Computed values

| Formula | Symmetry | Case | Method | Remark | Result | experimental value |
|---|---|---|---|---|---|---|
| Ti2W2Co2NiPt | No. 65 | - | vdW-DF-cx | - | average DOS within approximately ±0.2 eV of the Fermi level 0.956 states/eV per atom | - |
| (100)-oriented Co7Cu surface | No. 44 | 3.7 Å film | DFT (LDA) | - | average DOS within approximately ±0.2 eV of the Fermi level 1.493 states/eV per atom; maximum atom-resolved spin moment 1.921 Bohr magnetons | - |
| (101)-oriented BaRuP surface | No. 129 | 3.7 Å film | DFT (PBEsol) | - | average DOS within approximately ±0.2 eV of the Fermi level 1.119 states/eV per atom | - |
| HfCo2ZnGe2 | No. 164 | - | DFT (PBEsol) | - | average DOS within approximately ±0.2 eV of the Fermi level 0.731 states/eV per atom; isotropic shear modulus μ (Hill approximation) 60.09 GPa; polycrystalline Young's modulus (Hill) 160.9 GPa; second-order elastic constant C11 298.9 GPa; second-order elastic constant C12 130.8 GPa; second-order elastic constant C13 106.7 GPa | - |
| (001)-oriented NbSn2 surface | No. 139 | 18.5 Å film | hybrid DFT (HSE06) | - | average DOS within approximately ±0.2 eV of the Fermi level 0.373 states/eV per atom | - |
| LaNiO3 | P4/mbm | - | r2SCAN+rVV10 | - | average DOS within approximately ±0.2 eV of the Fermi level 0.117 states/eV per atom; spin polarisation in the vicinity of the Fermi level 99.43 %; maximum atom-resolved spin moment 1.013 Bohr magnetons | - |
| Ti3Hf3C4 | P3m1 | on the lattice of Ti3V3C4 | DFT (PBEsol) | - | average DOS within approximately ±0.2 eV of the Fermi level 0.228 states/eV per atom | - |
| TiWSeTe3 | P3m1 | - | r2SCAN+rVV10 | - | average DOS within approximately ±0.2 eV of the Fermi level 0.226 states/eV per atom | - |
| Cu2In5 | No. 12 | - | DFT (PBEsol) | - | average DOS within approximately ±0.2 eV of the Fermi level 0.406 states/eV per atom | - |
| L12 Fe3Ga | - | +1.5% uniaxial strain along [111] | DFT (r2SCAN) | - | average DOS within approximately ±0.2 eV of the Fermi level 0.416 states/eV per atom; average Fermi velocity 3.556 10⁵ m/s; spin polarisation in the vicinity of the Fermi level -37.71 %; maximum atom-resolved spin moment 2.587 Bohr magnetons; energy relative to the unstrained structure 2.158 meV atom⁻¹; uniaxial stress (tension positive) 4.323 GPa | unstrained Fe3Ga (Fm-3m): ordered moment 2.18 μB (for Fe, 298 K, site D) |
| Ba2TiSnSe6 | No. 225 | - | hybrid DFT (HSE06) | doubtful | average DOS within approximately ±0.2 eV of the Fermi level 0.265 states/eV per atom | - |
| ZrCu2 | No. 11 | on the lattice of ZrGe2 | SOGGA | - | average DOS within approximately ±0.2 eV of the Fermi level 0.996 states/eV per atom | - |
| (010)-oriented Y2Ni2Sn surface | No. 71 | 8.3 Å film | r2SCAN+rVV10 | - | average DOS within approximately ±0.2 eV of the Fermi level 0.800 states/eV per atom | - |
| VRuCoSi3 | No. 160 | -2% biaxial strain in the (0001) plane | AM05 | - | average DOS within approximately ±0.2 eV of the Fermi level 0.568 states/eV per atom | - |
| AuNiSb | No. 216 | - | MS-B86bl | - | average DOS within approximately ±0.2 eV of the Fermi level 0.539 states/eV per atom; average Fermi velocity 7.438 10⁵ m/s | - |
| ZrTi2MoZn2 | No. 65 | +3% uniaxial strain along [001] | r2SCAN+SOC | - | average DOS within approximately ±0.2 eV of the Fermi level 0.872 states/eV per atom; energy relative to the unstrained structure 4.215 meV atom⁻¹; uniaxial stress (tension positive) 2.442 GPa | - |